Simulation summary

* Nb$_2$NiSi$_2$ (space group No. 71): DFT-r2SCAN EFG V$_{zz}$ (Nb) 3.65 ×10²¹ V/m², EFG asymmetry parameter η at the Nb site 0.72, Nb quadrupolar coupling magnitude 28.2 MHz, maximum niobium nuclear quadrupole resonance (NQR) frequency 4.50 MHz, EFG V$_{zz}$ (Ni) -3.63 ×10²¹ V/m², EFG asymmetry parameter η at the Ni site 0.32